First-principles data

At the DFT (r2SCAN) level, CoNiZn6 (I4/mmm) shows an energy above the ground-state hull of 82 meV atom⁻¹, an energy of cohesion of 2.34 eV per atom, a Fermi-level density of states of 0.29 per eV per atom, a band value of the electronic specific heat coefficient of 5.44 mJ/(mol K²) and a volumetric mass density of 8.21 g/cm3.